| Compound | Space group | System | Method | Surface EA [eV] |
|---|---|---|---|---|
| AlGa3As3Sb | #156 | (11-20) surface plane, 4.1 Å film | PBE+D4 | 3.59 |
| AlScN2 | #123 | (110) surface plane, 4.3 Å film | DFT (PBEsol) | 2.46 |